Simulation summary

DFT (PBEsol) predicts that NaGdSe2 (R-3m, no. 166) (-2.4% biaxial strain in the (0001) plane) has a largest on-site spin moment of 6.937 μB, a strain energy E_s of 8.810 meV atom⁻¹ and an average of the two in-plane principal stresses (tension taken as positive) of -2.377 GPa. hybrid DFT (HSE06) gives PbFe4As10O22 (P-1) (remark: not the ground state) a largest on-site spin moment of 4.205 μB. DFT (LDA) predicts that a neutral S-on-Mo antisite defect (site 2 of 3) in ordered MoS0.5Te1.5 (P-6m2, no. 187) (36-atom cell) has a largest on-site spin moment of 0.000 μB. DFT (LDA) gives CsGdS2 (P6_3/mmc, no. 194) a largest on-site spin moment of 6.914 μB.